DFT results

orthorhombic Sr2CuF6 (space group No. 32) / r2SCAN meta-GGA (remark: has imaginary modes) / largest imaginary phonon frequency: -113 cm-1 / max. phonon frequency: 554 cm-1 / maximum longitudinal phonon frequency at the Gamma point: 554 cm-1
FeWO4Cl (space group P4/nmm) / r2SCAN+U+rVV10 (remark: has imaginary modes) / largest imaginary phonon frequency: -25 cm-1 / max. phonon frequency: 1030 cm-1